{"formula": "BaZn2S3", "sg": "P-4m2", "xc": "DFT-r2SCAN", "volumetric mass density [g/cm3]": 4.51, "atomization energy per atom [eV per atom]": 3.69}
{"formula": "Th2TaReN6", "sg": "P2_1/c", "xc": "DFT-r2SCAN", "volumetric mass density [g/cm3]": 12.04, "energy above the convex hull of competing phases [meV/atom]": 11, "atomization energy per atom [eV per atom]": 6.97, "density of states at the Fermi level [per eV per atom]": 0.33}
{"formula": "Sr2Cu(PO4)2", "sg": "C2/m", "xc": "DFT-r2SCAN", "volumetric mass density [g/cm3]": 3.85, "energy above the convex hull of competing phases [meV/atom]": -11, "atomization energy per atom [eV per atom]": 5.53}
{"formula": "platinum disulfide (PtS2)", "sg": "P2_1/c", "xc": "r2SCAN+D4", "volumetric mass density [g/cm3]": 7.22, "lab value": "PtS2 (hexagonal, P-3m1): density 7.66 g/cm³ (powder)"}
{"formula": "TiRuTe", "sg": "F-43m", "xc": "DFT-r2SCAN", "volumetric mass density [g/cm3]": 8.09, "energy above the convex hull of competing phases [meV/atom]": 40}
{"formula": "NaHf2N3", "sg": "I4/mmm", "xc": "DFT-r2SCAN", "volumetric mass density [g/cm3]": 7.84, "energy above the convex hull of competing phases [meV/atom]": 85, "atomization energy per atom [eV per atom]": 6.27}
{"formula": "BaGaSi", "sg": "P-6m2", "xc": "DFT-r2SCAN", "volumetric mass density [g/cm3]": 4.87, "atomization energy per atom [eV per atom]": 3.74, "density of states at the Fermi level [per eV per atom]": 0.40}
{"formula": "Pb2Bi4Sb2Te11", "sg": "R3m", "xc": "DFT-r2SCAN", "volumetric mass density [g/cm3]": 7.13, "energy above the convex hull of competing phases [meV/atom]": 5, "atomization energy per atom [eV per atom]": 2.64}
{"formula": "MgPt2Zn", "sg": "P4/mmm", "xc": "DFT-r2SCAN", "volumetric mass density [g/cm3]": 13.46, "energy above the convex hull of competing phases [meV/atom]": 5, "atomization energy per atom [eV per atom]": 4.41, "density of states at the Fermi level [per eV per atom]": 0.22}
{"formula": "CsCu3Se2", "sg": "P-3m1", "xc": "r2SCAN+rVV10", "volumetric mass density [g/cm3]": 4.67, "energy above the convex hull of competing phases [meV/atom]": 79, "atomization energy per atom [eV per atom]": 3.58}
{"formula": "Ba2PtS3", "sg": "Immm", "xc": "r2SCAN+rVV10", "volumetric mass density [g/cm3]": 5.88, "energy above the convex hull of competing phases [meV/atom]": 90, "atomization energy per atom [eV per atom]": 5.02}
{"formula": "Mn3NiPd2As3", "sg": "Amm2", "xc": "DFT-r2SCAN", "volumetric mass density [g/cm3]": 8.00, "atomization energy per atom [eV per atom]": 3.88, "density of states at the Fermi level [per eV per atom]": 0.321}
{"formula": "Cu3RhCl6", "sg": "R-3", "xc": "DFT-r2SCAN", "volumetric mass density [g/cm3]": 3.90, "energy above the convex hull of competing phases [meV/atom]": 45, "atomization energy per atom [eV per atom]": 3.17}
{"formula": "Li2MnGe", "sg": "F-43m", "xc": "DFT-r2SCAN", "volumetric mass density [g/cm3]": 3.97, "atomization energy per atom [eV per atom]": 2.89}
{"formula": "KTcAs", "sg": "P4/nmm", "xc": "DFT-r2SCAN", "volumetric mass density [g/cm3]": 4.03, "energy above the convex hull of competing phases [meV/atom]": 61, "atomization energy per atom [eV per atom]": 3.67, "density of states at the Fermi level [per eV per atom]": 0.55}
{"formula": "B2 cobalt aluminide", "sg": "Pm-3m", "xc": "DFT-PBE", "volumetric mass density [g/cm3]": 6.15, "energy above the convex hull of competing phases [meV/atom]": -174, "atomization energy per atom [eV per atom]": 4.82, "density of states at the Fermi level [per eV per atom]": 0.38, "lab value": "density 6.1 g/cm³"}
{"formula": "KErTe2", "sg": "R-3m", "xc": "rev-vdW-DF2", "volumetric mass density [g/cm3]": 5.56}
{"formula": "Cu2HgSnTe4", "sg": "I-42m", "xc": "DFT-r2SCAN", "volumetric mass density [g/cm3]": 6.56, "energy above the convex hull of competing phases [meV/atom]": 0, "atomization energy per atom [eV per atom]": 2.76, "lab value": "density 6.66 g/cm³ (tetragonal, directly measured, not X-ray)"}
{"formula": "Cs2RbCoF6", "sg": "Fm-3m", "case": "no spin", "xc": "r2SCAN+U", "volumetric mass density [g/cm3]": 4.71}
{"formula": "Cs2AuO2I", "sg": "Cmcm", "xc": "DFT-r2SCAN", "volumetric mass density [g/cm3]": 4.46, "energy above the convex hull of competing phases [meV/atom]": 84, "atomization energy per atom [eV per atom]": 3.06}
{"formula": "CsZnAs", "sg": "P-6m2", "xc": "r2SCAN+rVV10", "volumetric mass density [g/cm3]": 5.05, "atomization energy per atom [eV per atom]": 2.42}
{"formula": "beta1-Cu3Al", "sg": "Fm-3m", "xc": "DFT-r2SCAN", "volumetric mass density [g/cm3]": 7.48, "energy above the convex hull of competing phases [meV/atom]": 17, "atomization energy per atom [eV per atom]": 4.00, "density of states at the Fermi level [per eV per atom]": 0.26}
{"formula": "Y2Co2I", "sg": "R-3m", "xc": "DFT-r2SCAN", "volumetric mass density [g/cm3]": 5.93, "energy above the convex hull of competing phases [meV/atom]": 14, "atomization energy per atom [eV per atom]": 4.37, "density of states at the Fermi level [per eV per atom]": 0.40}
{"formula": "DyBe2Si2", "sg": "I4/mmm", "xc": "DFT-r2SCAN", "volumetric mass density [g/cm3]": 5.37, "energy above the convex hull of competing phases [meV/atom]": 126, "density of states at the Fermi level [per eV per atom]": 0.33}